| compound | symmetry | case | functional | result |
|---|---|---|---|---|
| magnesium gallium iodide MgGa2I8 | #12 | - | r²SCAN+rVV10 | vibrational entropy (50 K) 136 J/(mol K); vibrational entropy (100 K) 268 J/(mol K); vibrational entropy (200 K) 436 J/(mol K); vibrational entropy (298 K) 540 J/(mol K); vibrational entropy (600 K) 729 J/(mol K); vibrational entropy (1000 K) 868 J/(mol K) |
| V5S2Se4Te4 | #156 | on the lattice of Sn5S2Se4Te4 | PBEsol+DMFT | electronic heat capacity coefficient γ 290.1 mJ/(mol K²) |
| lanthanum rhodium phosphide LaRh3P | #107 | - | r²SCAN | energy above hull 0.0 meV/atom; cohesive energy 5.71 eV/atom; states at Fermi level 0.50 per eV per atom; unenhanced Sommerfeld coefficient 5.95 mJ/(mol K²); density 9.18 g/cm³ |
| niobium rhodium telluride NbRhTe5 | #63 | - | r²SCAN+rVV10 | energy above hull 41 meV/atom; cohesive energy 4.01 eV/atom; states at Fermi level 0.39 per eV per atom; unenhanced Sommerfeld coefficient 6.44 mJ/(mol K²); density 7.29 g/cm³; formation energy with spin-orbit coupling -0.420 eV/atom |